GaTi₃VSe₈ (R3m) by r2SCAN meta-GGA => magnetisation 0.082 T, spin polarisation at Fermi level -100 %
AgLiCdSiSe₄ (I4̄) by PET-OMAD-S+D3(BJ) (machine-learned potential) => energy of formation -0.51 eV per atom
Tl₂BiScS₄ (P2/m) by r2SCAN+rVV10 shifted to the HSE06 gap => calculated onset above band gap 0.77 eV, onset of direct absorption at 10 per μm 2.53 eV, direct absorption at 589 nm 3.4 per μm, efficiency of an ideal solar cell 0.5 μm thick by direct absorption 13.7 %
PtP₂O₇ (P2₁/c), CB electrons by HSE06 + spin-orbit coupling => Seebeck coefficient at 300 K (doping 1e+18 per cm³) -558 μV/K, Seebeck coefficient at 300 K (doping 1e+19 per cm³) -360 μV/K, Seebeck coefficient at 300 K (doping 1e+20 per cm³) -166 μV/K, Seebeck coefficient at 300 K (doping 1e+21 per cm³) -65 μV/K